Calculated properties

KPb5ScO12 in C2/m | r2SCAN+rVV10 | total magnetic moment per formula unit 0.00 μB
Rb4BaU3O12 in #166 | r2SCAN+rVV10 | net moment per formula unit 0.00 μB
NaCuF4 in #36 | r2SCAN+rVV10 | net magnetic moment per formula unit 0.00 μB
Lu2Ru3Si5 in Ibam | DFT (r2SCAN) | magnetic moment 0.00 μB per formula unit
Nb4NiB in P4/mcc | r2SCAN+rVV10 | magnetic moment 0.00 μB per formula unit
CdSiP2 in #122 | hybrid DFT (HSE06) | magnetic moment 0.00 μB per formula unit
VMoCl6 in #22 | r2SCAN+U+rVV10 | total spin moment 0.00 μB/formula unit
Y2NiMnO6 in #14 | r2SCAN+U | net moment 5.0 μB/formula unit
PrPt2Si in #62 | DFT (r2SCAN) (remark: 4f moments left out) | total spin moment 0.00 μB per formula unit
CsWN2 in Fd-3m | r2SCANh | net moment 0.47 μB per formula unit
MgHf2Ta2C2 in #166 | DFT (r2SCAN) (remark: the magnetic order is undecided) | magnetic moment 0.22 μB per formula unit
Ti2NiAg2 in I4/mmm | DFT (r2SCAN) (remark: the magnetic order is undecided) | net moment 2.32 μB/formula unit
CaThGe3 in #59 | DFT (r2SCAN) | total magnetic moment per formula unit 0.00 μB
BaRh2Sb in #194 | r2SCAN+rVV10 | total spin moment 0.00 μB per formula unit
PrCo2Si2 in #139 | DFT (r2SCAN) (remark: other calculations of this phase find no net moment) | net moment 2.31 μB/formula unit
CsSm2CuSe4 in #63 | r2SCAN+rVV10 (remark: 4f moments left out) | net magnetic moment per formula unit 0.00 μB
tolbachite (CuCl2) in #12 | BEEF-vdW (remark: in its own antiferromagnetic order) | total spin moment 0.00 μB/formula unit
Ba3ScZr2O8F in #99 | hybrid DFT (HSE06) | net magnetic moment 0.00 μB/formula unit
Pb3W2O9 in #167 | r2SCANh | net magnetic moment per formula unit 0.00 μB
Ba3NiTa2O9 in #164 | hybrid DFT (HSE06) (remark: in its own antiferromagnetic order) | net magnetic moment 0.00 μB/formula unit
Na3PS4 in #31 | r2SCAN+rVV10 | net magnetic moment per formula unit 0.00 μB
Sr2FeAlO5 in #36 | r2SCAN+U | total magnetic moment 0.00 μB per formula unit
CaB2O4 in Pbcn | DFT (r2SCAN) | magnetic moment per formula unit 0.00 μB
PbCuFeS3 in #9 | DFT (r2SCAN) | net moment 0.00 μB/formula unit
Ca2In2O5 in #62 | hybrid DFT (HSE06) | total spin moment 0.00 μB/formula unit
V3Mn3Ga2N2 in P-4m2 | DFT (PBE) (remark: another spin order may be lower) | magnetic moment 3.87 μB per formula unit
EuMg6In2 in #123 | DFT (PBEsol) (remark: another spin order may be lower) | total spin moment 6.87 μB per formula unit
Pd4Cu in I4/mmm | DFT (r2SCAN) (remark: the magnetic order is undecided) | magnetic moment 1.07 μB per formula unit
Na2Ni2O3F2 in #5 | DFT (r2SCAN) | net moment 0.00 μB/formula unit
InRhF6 in #148 | r2SCAN+U | net magnetic moment 0.00 μB/formula unit
Al3GeSeS in #156 | DFT (r2SCAN) | net magnetic moment 0.00 μB per formula unit
Ca8Ge7SiO24 in #2 | r2SCANh | magnetic moment 0.00 μB/formula unit